First-principles data

## ordered Hf$_{1.5}$Zr$_{0.5}$BiP in No. 156
PET-OMat-S (machine-learned potential) results
elastic constant C44: 81.94 GPa
Poisson's ratio (Hill average): 0.296
longitudinal speed of sound in a polycrystal: 4.126 km/s
transverse speed of sound in a polycrystal: 2.222 km/s
elastic Debye temperature: 264.8 K

## CGa$_{2}$Mo$_{2}$ in No. 194
SevenNet-l3i5 (machine-learned potential) results
elastic constant C44: 16.83 GPa
Poisson's ratio (Hill average): 0.396
longitudinal speed of sound in a polycrystal: 4.997 km/s
transverse speed of sound in a polycrystal: 2.072 km/s
elastic Debye temperature: 284.1 K

## AsCsRb$_{2}$ in No. 225
HSE12s results
elastic constant C44: 9.99 GPa
Poisson's ratio (Hill average): 0.312
longitudinal speed of sound in a polycrystal: 2.486 km/s
transverse speed of sound in a polycrystal: 1.299 km/s
elastic Debye temperature: 127.0 K

## ZrIrCuIn in F-43m
PBEsol results
elastic constant C44: 73.93 GPa
Poisson's ratio (Hill average): 0.386
longitudinal speed of sound in a polycrystal: 4.432 km/s
transverse speed of sound in a polycrystal: 1.911 km/s
elastic Debye temperature: 251.8 K